Simulation summary

formula	symmetry	method	remark	result
ZnAu2MgBa	I-4m2	DFT-r2SCAN	-	volume of the conventional unit cell (Z = 2) 238.8 Å³
AlSr2H4I3	P2_1	r2SCAN+rVV10	-	volume of the conventional unit cell 534.6 Å³; number of atoms in the cell 20
CdMgSi2As4	Fmm2	DFT-PBEsol	-	volume of the conventional unit cell 753.3 Å³; number of formula units Z 4; volume per atom 23.54 Å³
CsScTe2O8	P-3m1	DFT-PBEsol	-	volume of the conventional unit cell 244.1 Å³; number of atoms in the cell 12
Sr2Cu2ZnO2S2	I4/mmm	DFT-HSE06	-	volume of the conventional unit cell (18 atoms) 285.7 Å³
MoWS2Se2	Pm	GFN1-xTB (tight binding)	doubtful: it relaxed to a cell whose proportions differ from the given one's by over 8%	volume of the conventional unit cell 219.1 Å³; number of formula units Z 2; volume per atom 18.26 Å³
chromium(III) oxychloride (CrOCl)	Pmmn	DFT-PBE	-	volume of the conventional unit cell (Z = 2) 109.4 Å³; volume per atom 18.23 Å³
iron (Fe)	Fm-3m	DFT-PBEsol	-	volume of the conventional unit cell (4 atoms) 39.57 Å³
AlIn2	P4/mmm	DFT-PBEsol	-	volume of the conventional unit cell 70.49 Å³; number of atoms in the cell 3; volume per atom 23.50 Å³
NiScP	P6_3/mmc	DFT-PBE	-	volume of the conventional unit cell 89.58 Å³; number of formula units Z 2
GaAlN2	R3m	PET-OMAD-S (machine-learned potential)	-	volume of the conventional unit cell (hexagonal axes) 131.2 Å³; number of formula units Z 3
Ga3AlRu4Mn4Nb4	P-43m	MACE-MPA-0 (machine-learned potential)	-	volume of the conventional unit cell 232.0 Å³; number of atoms in the cell 16
Ga2CuLiO4	Pc	DFT-r2SCAN	-	volume of the conventional unit cell (16 atoms) 180.5 Å³
BiTe	Fm-3m	DFT (LDA)	-	volume of the conventional unit cell (8 atoms) 257.3 Å³
In2SbAs	P-4m2	DFT-PBEsol	-	volume of the conventional unit cell 124.3 Å³; number of atoms in the cell 4
YRbF4	R-3m	DFT-PBEsol	-	volume of the conventional unit cell (hexagonal axes, Z = 3) 300.5 Å³